DFT (r2SCAN) run on YAlSi in Cmcm, no. 63 finished: unit cell volume (Z = 4) = 235.0 Å³
r2SCAN+U run on Cu2CoO4 in R3m finished: unit cell volume (hexagonal axes) = 414.1 Å³, number of formula units Z = 6
DFT (r2SCAN) run on MgFe₂ in P6₃/mmc, no. 194 finished: unit cell volume (Z = 4) = 173.6 Å³, volume per atom = 14.47 Å³
DFT (r2SCAN) run on SrMg₃Pt₂ in C2/m, no. 12 finished: unit cell volume (Z = 4) = 532.8 Å³
PET-OMat-S (machine-learned potential) run on TiCoCuAl in P4mm, no. 99 finished: unit cell volume = 52.55 Å³, number of atoms in the cell = 4, volume per atom = 13.14 Å³
DFT (r2SCAN) run on Y₃Ni₂Ag₃ in P6̄2m, no. 189 finished: unit cell volume (8 atoms) = 162.3 Å³, volume per atom = 20.29 Å³
DFT (r2SCAN) run on Ni₂GaO₄ in Fd3̄m, no. 227 finished: unit cell volume = 551.6 Å³, number of formula units Z = 8
PET-OMat-S (machine-learned potential) run on Ni₂ZnSi in Fm3̄m, no. 225 finished: unit cell volume (Z = 4) = 184.0 Å³
MACE-MPA-0 (machine-learned potential) run on SrPb₂Zr₃O₉ in Amm2, no. 38 finished: unit cell volume = 453.8 Å³, number of atoms in the cell = 30
DFT (LDA) run on TiMoPtAl₃ in Amm2, no. 38 finished: unit cell volume (Z = 2) = 174.9 Å³, volume per atom = 14.57 Å³
DFT (PBEsol) run on Hg₂Zn₃Se₃STe in Pm, no. 6 finished: unit cell volume = 508.1 Å³, number of atoms in the cell = 20
DFT (r2SCAN) run on Ta2GaB in Cm finished: unit cell volume = 119.0 Å³, number of atoms in the cell = 8, volume per atom = 14.87 Å³
DFT (PBE) run on ThO in Fm-3m finished: unit cell volume = 132.5 Å³, number of formula units Z = 4
DFT (LDA) run on TaSi4C4Sn in P3m1 finished: unit cell volume = 125.9 Å³, number of atoms in the cell = 10, volume per atom = 12.59 Å³
SevenNet-0 (machine-learned potential) run on A15 Nb₃In finished: unit cell volume (8 atoms) = 152.2 Å³
r2SCANh run on rock-salt uranium nitride finished: unit cell volume (8 atoms) = 120.6 Å³
DFT (r2SCAN) run on Pb₃MgS₄ in Pmn2₁, no. 31 finished: unit cell volume = 401.9 Å³, number of formula units Z = 2
DFT (PBE) run on SrCo₆B₄ in P6/mmm, no. 191 finished: unit cell volume (Z = 1) = 128.5 Å³
RPBE run on hafnium dodecaboride in Fm3̄m, no. 225 finished: unit cell volume (Z = 4) = 403.9 Å³, volume per atom = 7.768 Å³
DFT (r2SCAN) run on BaSr₂MgSi₂O₈ in P3̄m1, no. 164 finished: unit cell volume = 183.6 Å³, number of atoms in the cell = 14
r2SCAN+rVV10 run on SrPbCuO2F2 in Cmcm finished: unit cell volume (Z = 4) = 407.1 Å³
DFT (PBEsol) run on In₂AlAs₂Sb in P3m1, no. 156 finished: unit cell volume = 170.8 Å³, number of formula units Z = 1, volume per atom = 28.47 Å³
Tersoff (force field) run on hexagonal-diamond Ge in P63/mmc finished: unit cell volume (4 atoms) = 90.50 Å³
HSEsol run on calcite-type magnesium carbonate finished: unit cell volume (hexagonal axes, 30 atoms) = 273.0 Å³
DFT (r2SCAN) run on Au₂AlAsS₄ in P1, no. 1 (remark: doubtful: it relaxed to a cell whose proportions differ from the given one's by over 8%) finished: unit cell volume (Z = 1) = 199.8 Å³
PET-OMat-S (machine-learned potential) run on CdMg₃O₄ in P4̄m2, no. 115 finished: unit cell volume = 106.8 Å³, number of formula units Z = 1
PET-OMat-S (machine-learned potential) run on Au2Ni2In in P3m1 finished: unit cell volume = 162.7 Å³, number of atoms in the cell = 10
MACE-MPA-0 (machine-learned potential) run on MgCdZn₂SeS₃ in Cm, no. 8 finished: unit cell volume = 745.6 Å³, number of atoms in the cell = 32
r2SCAN+D4 run on KClF₆ in R3̄, no. 148 finished: unit cell volume (hexagonal axes) = 331.1 Å³, number of formula units Z = 3, volume per atom = 13.79 Å³
r2SCAN+U run on MnAlBO₄ in Pnma, no. 62 finished: unit cell volume = 260.4 Å³, number of atoms in the cell = 28, volume per atom = 9.300 Å³
DFT (r2SCAN) run on Ba2La2Nd2Mg3HfTa2O18 in P21/c finished: unit cell volume = 783.0 Å³, number of formula units Z = 2
PET-OMAD-S (machine-learned potential) run on HfWO5 in I4mm finished: unit cell volume (Z = 2) = 268.4 Å³